First-principles data

| Crystal | Symmetry | Method | Result |
|---|---|---|---|
| MgAu2RhO4 | C2/m | DFT (r2SCAN) | conventional cell volume (16 atoms) 197.8 Å³ |
| PtCo3Ag3Cu | P-4m2 | DFT (PBEsol) | conventional cell volume (Z = 1) 108.0 Å³ |
| Nb2SiS6 | P-3m1 | r²SCAN+rVV10 | conventional cell volume 172.1 Å³; number of formula units Z 1 |
| TiZrSnSiO8 | P-1 | MACE-MPA-0 (machine-learned potential) | conventional cell volume 132.6 Å³; number of formula units Z 1; volume per atom 11.05 Å³ |
| IrCu | Pm-3m | hybrid DFT (HSE06) | conventional cell volume 25.77 Å³; number of formula units Z 1; volume per atom 12.89 Å³ |
| MoNb2W5 | Cmcm | PET-OMat-S (machine-learned potential) | conventional cell volume 530.3 Å³; number of formula units Z 4 |
| Ga2In2As3Sb | Fmm2 | DFT (LDA) | conventional cell volume (32 atoms) 839.6 Å³ |
| CHN | I4mm | optB88-vdW | conventional cell volume (6 atoms) 75.45 Å³ |